Calculated properties

a photodiode's simulation (drift-diffusion from r2SCAN+rVV10 and HSE06, with an input set by hand) run on NaSbTeO6 [P321], wavelength: 248, thickness: 2000, diameter: 80, bias: 5, gap: HSE06, bands: semilocal, shift: 0.97 (remark: with an input set by hand) finished: photodetector bandwidth = 4.32 GHz, quantum efficiency at a wavelength of 248 nm = 99 %, bandwidth-efficiency product (BEP) = 4.27 GHz, saturation current density J_sat = 236.8 A/cm²